Computed values

We ran r2SCAN+rVV10 on C16H16BrNO4 in No. 9 and found that its avg. Bader charge (C) is 0.29 e, its avg. Bader charge (H) is 0.09 e, its avg. Bader charge (O) is -1.18 e, its avg. Bader charge (N) is -1.33 e and its avg. Bader charge (Br) is -0.09 e. We ran r2SCAN+SOC on holes in PbSnTe2 in R3m (remark: The undoped crystal's own electrons and holes change the coefficient by 10 μV/K or more up to 10¹⁹ per cm³ at 300 K, up to 10²⁰ at 600 K and up to 10²⁰ at 900 K, and the second set's often at heavier doping and lower temperature too. Those values, of which some even have their sign reversed, hang on the gap, and on giving electrons and holes the same relaxation time. r2SCAN usually makes a gap too narrow. HSE06 gives these bands a gap of 0.16 eV) and found that its highest power factor normalised by the relaxation time at 300 K is 9.8 ×10¹⁰ W/(m K² s), its highest power factor normalised by the relaxation time at 600 K is 25 ×10¹⁰ W/(m K² s) and its highest power factor normalised by the relaxation time at 900 K is 37 ×10¹⁰ W/(m K² s). When RbCoPuCl6 in C2 is calculated with r2SCAN+U+rVV10, the size of the spin moment per cobalt atom with spin-orbit interaction included is 2.68 Bohr magnetons, the size of the spin moment per plutonium atom with spin-orbit interaction included is 4.54 Bohr magnetons and the total spin mag. moment incl. SO coupling is 1.86 μB per formula unit. We ran r2SCAN meta-GGA on ZrAu2Zn8 in Immm and found that its optical reflectivity R at 450 nm is 62 %, its optical reflectivity R at 550 nm is 62 %, its optical reflectivity R at 633 nm is 61 % and its optical reflectivity R at 650 nm is 61 %. We ran r2SCAN meta-GGA on YMn2B6 in Immm and found that its G is 179 GPa, its elastic modulus (E) is 416 GPa, its ν is 0.16, its mass density is 5.34 g/cm³, its inverse volume compressibility is 205 GPa and its elastic anisotropy index Aᵁ is 0.22. When HfPo in No. 194 is calculated with DFT (PBEsol), the average Fermi velocity is 2.235 10⁵ m/s. When Cs2CdU3S8 in No. 160 is calculated with r2SCAN+rVV10, the magnetic moment is 0.43 μ_B/atom. When a La3Fe2B2N3(100) slab in No. 139 (film thickness 3.6 Å) is calculated with r2SCAN meta-GGA, the DOS within ~0.2 eV of EF is 0.385 states/eV per atom, the spin polarization near the Fermi level is 19.60 % and the largest local spin magnetic moment μ_spin is 2.821 Bohr magnetons. When BaIn4Te7 in No. 31 is calculated with r2SCAN+rVV10, the ⟨V_Bader⟩(Ba) is 34.3 Å³, the ⟨V_Bader⟩(In) is 23.6 Å³ and the ⟨V_Bader⟩(Te) is 45.3 Å³. We ran r2SCAN+rVV10 with HSE06 band edges on I4/mmm In(101) on Pm-3m BaSnO3(110), fit 3 (remark: this method failed a lab check: a barrier's change between two metals on one substrate) and found that its Schottky barrier to the conduction band is -0.393 eV and its Schottky barrier to the valence band is 2.98 eV. We ran r2SCAN meta-GGA on Lu2Ta2O7 in Fd-3m and found that its DOS at EF with SOC is 0.09 per eV per atom and its cohesive energy with SOC is 7.23 eV per atom. When Co4IrRhSi2 in No. 115 is calculated with r2SCAN meta-GGA (remark: doubtful: it relaxed to a cell whose proportions differ from the given one's by over 8%), the magnetic moment is 0.82 μ_B/atom. When the Mg_{Ga} defect in Ga2GeO5 in No. 63 is calculated with HSE06 hybrid DFT (remark: further charges may be stable), the trap level Et − Ev (0/-1) is 0.71 eV and the trap depth Ec − Et (0/-1) is 3.84 eV. We ran r2SCAN, with independent particles on HfZnAl2 in No. 123 and found that its optical constant k of the film at 365 nm is 2.82 and its film n at 365 nm is 2.63. We ran r2SCAN meta-GGA on SrCd3O4 in No. 65 and found that its bandgap (r2SCAN, SOC not included) is 0.66 eV. When a Sr2Ag6Sn(10-10) slab in No. 164 (film thickness 10.3 Å) is calculated with DFT (PBEsol), the E_surf is 0.75 J m⁻². We ran r2SCAN+rVV10 on CdIn2SiAs4 in No. 121 and found that its κph,a (300 K, r2SCAN BTE) is 8.91 W/m·K, its lattice thermal conductivity along the b axis at 300 K (BTE, r2SCAN) is 8.91 W/m·K, its κL along c at 300 K (r2SCAN-BTE) is 7.85 W/m·K, its phonon mean free path at which the normalized cumulative κL reaches 0.5 (BTE with r2SCAN, T = 300 K) is 185.8 nm, its κL (avg., isotopically pure, 300 K, r2SCAN-BTE) is 8.63 W/m·K and its proportion of heat-carrying phonon scattering due to four-phonon interactions in an r2SCAN BTE calculation at 300 K is 15.5 %. We ran PET-OMat-S (machine-learned potential) on CdSnBi2 in No. 123 and found that its lowest zone-center optical phonon frequency (negative if imaginary) is 34.05 cm⁻¹. When MnAu6Zn2 in No. 12 is calculated with r2SCAN meta-GGA, the Fermi-level DOS projected onto Mn 3d orbitals (per eV per Mn atom) is 0.26, the Fermi-level DOS projected onto Au 5d orbitals (per eV per Au atom) is 0.061 and the Fermi-level DOS projected onto Zn 3d orbitals (per eV per Zn atom) is 0.005. When HfZrTiNi2Pd2As4 in Pm is calculated with r2SCAN meta-GGA, the ⟨V_Bader⟩(Hf) is 13.8 Å³, the ⟨V_Bader⟩(Zr) is 13.6 Å³, the ⟨V_Bader⟩(Ti) is 10.3 Å³, the ⟨V_Bader⟩(Ni) is 13.2 Å³, the ⟨V_Bader⟩(Pd) is 17.6 Å³ and the ⟨V_Bader⟩(As) is 20.4 Å³. We ran r2SCAN meta-GGA on Sr12MgZn6 in No. 204 and found that its elastic constant C11 is 32.0 GPa, its elastic constant C12 is 10.6 GPa and its elastic constant C44 is 10.0 GPa. When the Co_{Sc} defect in YScO3 in No. 185 (in the growth limit that most favours this defect) is calculated with r2SCAN with HSE06 band edges, the formation energy at the VBM for charge state +2 is -1.32 eV, the formation energy at the VBM for charge state +1 is -0.64 eV, the formation energy at the VBM for charge state 0 is 0.64 eV, the formation energy at the VBM for charge state -1 is 2.86 eV and the formation energy at the VBM for charge state -2 is 7.47 eV. We ran r2SCAN+rVV10 on an orthorhombic ZrGe2 (001)/chalcopyrite AgAlTe2 (101) junction and found that its shortest nearest-neighbour distance across the interface is 2.51 angstrom and its potential step due to the interface dipole is -0.0613 eV. When V12CoSi3 in No. 47 is calculated with r2SCAN meta-GGA, the ⟨V_Bader⟩(V) is 11.2 Å³, the ⟨V_Bader⟩(Co) is 16.0 Å³ and the ⟨V_Bader⟩(Si) is 17.5 Å³.